Computed values

hauerite (MnS2) in Pa-3, cubic (300 K) was studied in r2SCAN meta-GGA, where its κ_lat equals 4.7 W m⁻¹ K⁻¹, its k_L (no isotope scattering) equals 4.7 W m⁻¹ K⁻¹, its lattice thermal conductivity κ_L for 100 nm grains equals 3.2 W m⁻¹ K⁻¹, its phonon thermal diffusivity D_ph equals 2.3 mm²/s, its ρc_v equals 2.02 MJ/(m³ K) and its heat-capacity-weighted relative anharmonic linewidth (% of phonon frequency) equals 2.1. a vertical In2Se3-oct/MoS2 heterostructure of monolayers was studied in HSE06 with r²SCAN's spin-orbit shift, where its calculated E_g(MoS2) equals 2.07 eV and its calculated E_g(In2Se3-oct) equals 1.50 eV. A (0001)-oriented surface of Ba3FeN3 in P63/m, hexagonal (outermost layer Ba3FeN3, subsurface Ba3FeN3) was studied in r2SCAN meta-GGA, where its E_surf equals 0.6 J/m2. BeMg4Se3Te2 in Imm2 was studied in HSE06 hybrid DFT, where its conduction-band effective mass equals 0.22 m0.